Computed values

| Crystal | Symmetry | Method | Result |
|---|---|---|---|
| KNaLi2Se2 | P4mm | PET-OMat-S (machine-learned potential) | unit-cell volume 137.8 Å³; number of formula units Z 1 |
| MgZn3O4 | R-3m | rVV10 | unit-cell volume (hexagonal axes) 243.8 Å³; number of formula units Z 3; volume per atom 10.16 Å³ |